AgGeSiP3 (Cm), (010) surface, 3.8 Å film
functional: r²SCAN+SOC
theoretical minimum direct energy gap: 1.156 eV

FeCuEuRaO₅ (P4mm, #99)
functional: r²SCAN+U
modulus of the Eu atomic spin moment with SO coupling: 5.99 Bohr magnetons
modulus of the Cu atomic spin moment with SO coupling: 0.50 Bohr magnetons
modulus of the Fe atomic spin moment with SO coupling: 3.70 Bohr magnetons

orthorhombic RuP₂(001) with an orthorhombic BiVO₄(001) overlayer
functional: r²SCAN+rVV10
work of interfacial separation: 1.43 J m⁻²
d_min (film–substrate): 1.71 Å
interface dipole Δ: 0.0904 eV

CuRhSr₂O₆, (100) thin film, about 10 Å thick, with S for the outermost O
functional: PBEsol
workfunction: 5.65 eV

Sn₆Ni₄Y (I4̄2m, #121)
functional: r2SCAN
intraband plasma frequency: 3.86 eV
rms band velocity at the Fermi level: 5.06 ×10⁵ m/s
resistivity–mean free path product (ρλ): 17.7 ×10⁻¹⁶ Ω m²
ωp,min: 3.25 eV
max. plasma freq.: 4.14 eV
resistivity scaling figure of merit ρλ for the best axis: 15.5 ×10⁻¹⁶ Ω m²

Ag₈Se (I4/mmm, #139)
functional: r2SCAN
intraband plasma frequency: 3.93 eV
rms band velocity at the Fermi level: 6.74 ×10⁵ m/s
resistivity–mean free path product (ρλ): 23.0 ×10⁻¹⁶ Ω m²
ωp,min: 3.80 eV
max. plasma freq.: 3.99 eV
resistivity scaling figure of merit ρλ for the best axis: 21.9 ×10⁻¹⁶ Ω m²

Al4NP2Bi (Pmm2), on the lattice of Ga4NP2Bi
functional: HSE06
remark: without LO-TO splitting
ω_max(Γ): 492 cm⁻¹

NbNi14Al (P4/mmm)
functional: r2SCAN
4d orbital population per Nb atom (occupied states): 4.4
occupied Nb 4d band center relative to the Fermi level: -3.56 eV
3d orbital population per Ni atom (occupied states): 8.8
occupied Ni 3d band center relative to the Fermi level: -2.23 eV
3p orbital population per Al atom (occupied states): 2.6
occupied Al 3p band center relative to the Fermi level: -4.35 eV